Computed values

Crystal & Space group & Method & Remark & Result \\
\hline
Al₃InGa₂N₆ & No. 1 & GGA-PBE & - & conventional cell volume 141.6 Å³; number of formula units Z 1; volume per atom 11.80 Å³ \\
titanium pyroarsenate & No. 14 & r²SCAN & - & unit cell volume 548.8 Å³; number of formula units Z 4; volume per atom 13.72 Å³ \\
MgNi₂Pt₉ & No. 123 & r²SCAN & - & unit cell volume (12 atoms) 174.6 Å³ \\
Y₈AgIn₃ & No. 186 & r²SCAN & - & unit cell volume 678.2 Å³; number of formula units Z 2 \\
TaAs & I41md & B3LYP & - & unit cell volume 142.9 Å³; number of formula units Z 4 \\
Pd₄Ag₂Hg & No. 71 & GGA-PBEsol & - & volume of the conventional unit cell (Z = 2) 220.9 Å³; volume per atom 15.78 Å³ \\
LiAcCu₂As₂ & No. 164 & r²SCAN & - & volume of the conventional unit cell 111.8 Å³; number of formula units Z 1 \\
BiSbS₃ & No. 5 & GGA-PBEsol & - & cell volume 487.1 Å³; number of formula units Z 4 \\
Ba2CaHg & P4/mmm & r²SCAN & - & volume of the unit cell (4 atoms) 180.8 Å³; volume per atom 45.21 Å³ \\
HfFe₂Pd₉ & No. 164 & HISS & not the ground state & conventional cell volume 179.5 Å³; number of formula units Z 1 \\
Na₂Mg₃F₈ & No. 12 & r²SCAN+rVV10 & - & conventional cell volume 317.7 Å³; number of atoms in the cell 26; volume per atom 12.22 Å³ \\
RbCu₂AgTeSe & No. 8 & MACE-MPA-0 (machine-learned potential) & - & cell volume V (12 atoms) 382.9 Å³ \\